BaSrAg₂Te₂F₂ (space group P4mm) by r²SCAN → root-mean-square displacement of Ag along one axis at 0 K 0.054 Å, root-mean-square displacement of Ba along one axis at 0 K 0.039 Å, root-mean-square displacement of Sr along one axis at 0 K 0.045 Å, root-mean-square displacement of Te along one axis at 0 K 0.041 Å, root-mean-square displacement of F along one axis at 0 K 0.067 Å
Fd-3m LiGa(111) on Fm-3m GeTe(111) by r2SCAN+rVV10 → smallest cross-interface atomic separation 2.62 Å, interface dipole Δ -1.89 eV